## cubic MgInCr₄Se₈ [F4̄3m]
r2SCAN results
entropy of lattice vibrations at 50 K: 48 J/(mol K)
entropy of lattice vibrations at 100 K: 155 J/(mol K)
entropy of lattice vibrations at 200 K: 340 J/(mol K)
entropy of lattice vibrations at 298 K: 466 J/(mol K)
entropy of lattice vibrations at 600 K: 703 J/(mol K)
entropy of lattice vibrations at 1000 K: 879 J/(mol K)

## 2H-CsNiF₃
r2SCAN+U results
entropy of lattice vibrations at 50 K: 25.0 J/(mol K)
entropy of lattice vibrations at 100 K: 58.0 J/(mol K)
entropy of lattice vibrations at 200 K: 114.0 J/(mol K)
entropy of lattice vibrations at 298 K: 156.0 J/(mol K)
entropy of lattice vibrations at 600 K: 237.5 J/(mol K)
entropy of lattice vibrations at 1000 K: 300.0 J/(mol K)

## orthorhombic TlTeF₅ [Pnma]
r2SCAN+rVV10 results
entropy of lattice vibrations at 50 K: 46.2 J/(mol K)
entropy of lattice vibrations at 100 K: 99.4 J/(mol K)
entropy of lattice vibrations at 200 K: 179.2 J/(mol K)
entropy of lattice vibrations at 298 K: 236.6 J/(mol K)
entropy of lattice vibrations at 600 K: 349.3 J/(mol K)
entropy of lattice vibrations at 1000 K: 436.8 J/(mol K)

## CuInW2O8 [C2/c]
r2SCAN results
entropy of lattice vibrations at 50 K: 19 J/(mol K)
entropy of lattice vibrations at 100 K: 67 J/(mol K)
entropy of lattice vibrations at 200 K: 164 J/(mol K)
entropy of lattice vibrations at 298 K: 246 J/(mol K)
entropy of lattice vibrations at 600 K: 424 J/(mol K)
entropy of lattice vibrations at 1000 K: 568 J/(mol K)

## tetragonal ordered Ag₂Te₀.₅Se₂.₅ [I4/m]
r2SCAN results
entropy of lattice vibrations at 50 K: 44.0 J/(mol K)
entropy of lattice vibrations at 100 K: 105.0 J/(mol K)
entropy of lattice vibrations at 200 K: 183.0 J/(mol K)
entropy of lattice vibrations at 298 K: 231.0 J/(mol K)
entropy of lattice vibrations at 600 K: 317.5 J/(mol K)
entropy of lattice vibrations at 1000 K: 381.0 J/(mol K)

## Li4WO5 [P-1]
r2SCAN results
entropy of lattice vibrations at 50 K: 8 J/(mol K)
entropy of lattice vibrations at 100 K: 31 J/(mol K)
entropy of lattice vibrations at 200 K: 98 J/(mol K)
entropy of lattice vibrations at 298 K: 163 J/(mol K)
entropy of lattice vibrations at 600 K: 310 J/(mol K)
entropy of lattice vibrations at 1000 K: 431 J/(mol K)

## tetragonal Ag₂AlBSe₄ [I4̄]
r2SCAN results
entropy of lattice vibrations at 50 K: 50.4 J/(mol K)
entropy of lattice vibrations at 100 K: 115.2 J/(mol K)
entropy of lattice vibrations at 200 K: 213.6 J/(mol K)
entropy of lattice vibrations at 298 K: 281.6 J/(mol K)
entropy of lattice vibrations at 600 K: 412.8 J/(mol K)
entropy of lattice vibrations at 1000 K: 512.8 J/(mol K)

## ZnCo(PO4)(OH) [P-1]
r2SCAN+U results
entropy of lattice vibrations at 50 K: 10.8 J/(mol K)
entropy of lattice vibrations at 100 K: 39.6 J/(mol K)
entropy of lattice vibrations at 200 K: 99.0 J/(mol K)
entropy of lattice vibrations at 298 K: 151.2 J/(mol K)
entropy of lattice vibrations at 600 K: 269.1 J/(mol K)
entropy of lattice vibrations at 1000 K: 370.8 J/(mol K)

## monoclinic C₆H₁₀EuN₃O₁₁P₂ [C2/c]
r2SCAN+rVV10 results
entropy of lattice vibrations at 50 K: 43 J/(mol K)
entropy of lattice vibrations at 100 K: 129 J/(mol K)
entropy of lattice vibrations at 200 K: 280 J/(mol K)
entropy of lattice vibrations at 298 K: 412 J/(mol K)
entropy of lattice vibrations at 600 K: 736 J/(mol K)
entropy of lattice vibrations at 1000 K: 1056 J/(mol K)

## TaAs2 [C2/m]
r2SCAN results
entropy of lattice vibrations at 50 K: 5.7 J/(mol K)
entropy of lattice vibrations at 100 K: 26.1 J/(mol K)
entropy of lattice vibrations at 200 K: 64.5 J/(mol K)
entropy of lattice vibrations at 298 K: 91.5 J/(mol K)
entropy of lattice vibrations at 600 K: 141.9 J/(mol K)
entropy of lattice vibrations at 1000 K: 179.7 J/(mol K)

## tetragonal Sr₃CaMn₂O₅S₂ [I4̄m2]
r2SCAN results
entropy of lattice vibrations at 50 K: 23 J/(mol K)
entropy of lattice vibrations at 100 K: 90 J/(mol K)
entropy of lattice vibrations at 200 K: 222 J/(mol K)
entropy of lattice vibrations at 298 K: 325 J/(mol K)
entropy of lattice vibrations at 600 K: 532 J/(mol K)
entropy of lattice vibrations at 1000 K: 693 J/(mol K)

## HfP2S6 [Fdd2]
r2SCAN+rVV10 results
entropy of lattice vibrations at 50 K: 36.0 J/(mol K)
entropy of lattice vibrations at 100 K: 88.2 J/(mol K)
entropy of lattice vibrations at 200 K: 180.0 J/(mol K)
entropy of lattice vibrations at 298 K: 250.2 J/(mol K)
entropy of lattice vibrations at 600 K: 392.4 J/(mol K)
entropy of lattice vibrations at 1000 K: 503.1 J/(mol K)

## orthorhombic CuBSe₂ [Pna2₁]
r2SCAN results
entropy of lattice vibrations at 50 K: 9.6 J/(mol K)
entropy of lattice vibrations at 100 K: 33.6 J/(mol K)
entropy of lattice vibrations at 200 K: 76.0 J/(mol K)
entropy of lattice vibrations at 298 K: 108.0 J/(mol K)
entropy of lattice vibrations at 600 K: 171.6 J/(mol K)
entropy of lattice vibrations at 1000 K: 221.2 J/(mol K)

## Pb2Ti3O8 [C2/m]
r2SCAN+rVV10 results
entropy of lattice vibrations at 50 K: 34 J/(mol K)
entropy of lattice vibrations at 100 K: 90 J/(mol K)
entropy of lattice vibrations at 200 K: 199 J/(mol K)
entropy of lattice vibrations at 298 K: 291 J/(mol K)
entropy of lattice vibrations at 600 K: 489 J/(mol K)
entropy of lattice vibrations at 1000 K: 647 J/(mol K)

## pyrochlore Nd₂Pt₂O₇
r2SCAN results
entropy of lattice vibrations at 50 K: 16 J/(mol K)
entropy of lattice vibrations at 100 K: 57 J/(mol K)
entropy of lattice vibrations at 200 K: 143 J/(mol K)
entropy of lattice vibrations at 298 K: 218 J/(mol K)
entropy of lattice vibrations at 600 K: 383 J/(mol K)
entropy of lattice vibrations at 1000 K: 517 J/(mol K)

## SrPd(PO4)2 [C2/c]
r2SCAN results
entropy of lattice vibrations at 50 K: 13 J/(mol K)
entropy of lattice vibrations at 100 K: 49 J/(mol K)
entropy of lattice vibrations at 200 K: 130 J/(mol K)
entropy of lattice vibrations at 298 K: 199 J/(mol K)
entropy of lattice vibrations at 600 K: 361 J/(mol K)
entropy of lattice vibrations at 1000 K: 502 J/(mol K)